Calculated properties

When Ce2PbH2 (space group I4/mmm) is calculated with DFT (r2SCAN), the average volume per atom is 19.9 Å³/atom.